First-principles data

compound, space group, method, result
PuCl4F, I4/m, r²SCAN+rVV10, conventional cell volume 320.4 Å³; number of atoms in the cell 12
Pb2MgMoO6, I4/m, DFT-PBE, conventional cell volume (Z = 2) 258.6 Å³
Sr2SnSb2, Immm, DFT-PBEsol, conventional cell volume 315.7 Å³; number of formula units Z 2; volume per atom 31.57 Å³
Hf2Ta3NbC6, Pm, DFT-r2SCAN, conventional cell volume 138.5 Å³; number of formula units Z 1; volume per atom 11.55 Å³
double perovskite LiLa2RuO6, -, PET-OMat-S (machine-learned potential), conventional cell volume (Z = 2) 252.1 Å³
Y2Mn2O5, Pbam, r²SCAN+U, conventional cell volume 453.2 Å³; number of atoms in the cell 36
NaCo2F6, C2/m, r²SCAN+U, conventional cell volume (Z = 2) 227.5 Å³
Sc5Pt4In, P4/mmm, DFT-r2SCAN, conventional cell volume (Z = 1) 187.2 Å³